DFT results

crystal, space group, method, result
Ti4GeSi, "P-6m2, #187", PBE, cell volume 92.77 Å³; number of formula units Z 1; volume per atom 15.46 Å³
RbCoO6Br, "P312, #149", r2SCAN, volume of the unit cell 129.1 Å³; number of formula units Z 1; volume per atom 14.35 Å³
TiRu2, "P63/mmc, #194", r2SCAN, volume of the unit cell 180.7 Å³; number of atoms in the cell 12
AgHg2InS4, I-42m, r2SCAN, conventional cell volume 405.1 Å³; number of formula units Z 2
HgZn6S7, "R3m, #160", r2SCAN, cell volume (hexagonal axes) 856.0 Å³; number of formula units Z 3
AgCrIrO6, "P-31c, #163", r2SCAN, volume of the unit cell (18 atoms) 204.8 Å³
Mg25SnSe27, "Cm, #8", r²SCAN+rVV10, unit-cell volume (Z = 2) 2797 Å³
BiPtSe, "P213, #198", r²SCAN+rVV10, cell volume V 271.2 Å³; number of formula units Z 4
Pb2RuNbO6, "P4/mbm, #127", MACE-MPA-0 (machine-learned potential), unit cell volume (20 atoms) 270.7 Å³
LiB6S3, C2/m, PBE, unit-cell volume (40 atoms) 459.2 Å³; volume per atom 11.48 Å³
alpha′-gallium(III) sulfide, "Cc, #9", PBEsol, cell volume (20 atoms) 426.8 Å³
normal spinel magnesium aluminate, -, PBEsol, cell volume 532.6 Å³; number of atoms in the cell 56
BaAu2In2, "I4/mmm, #139", PBEsol, unit cell volume 254.0 Å³; number of atoms in the cell 10
Ga5N2PAs2, "R3m, #160", HSE06, "conventional cell volume (hexagonal axes, Z = 3) 525.0 Å³"
rhombohedral antimony, -, PBEsol, volume of the unit cell (hexagonal axes) 177.7 Å³; number of atoms in the cell 6
Ba2SrY, "Pmmm, #47", PET-MAD-S 1.6 (machine-learned potential), unit-cell volume (4 atoms) 196.7 Å³